Computed values

calcium hafnium oxide (Ca₂Hf₇O₁₆) (R-3, no. 148), lithium on the calcium site
functional: DD-RSH-CAM
double donor level (2+/1+) above Ev: 1.79 eV
double donor level (2+/1+) below Ec: 5.31 eV
transition level (1+/1-) above Ev: 2.10 eV
transition level (1+/1-) below Ec: 5.00 eV

Na2HgO2 (I4/mmm), La on Hg's site
functional: DD-RSH-CAM
remark: further charges may be stable
donor level (1+/0) above Ev: 3.43 eV
donor level (1+/0) below Ec: 1.17 eV
acceptor level (0/1-) above Ev: 3.99 eV
acceptor level (0/1-) below Ec: 0.61 eV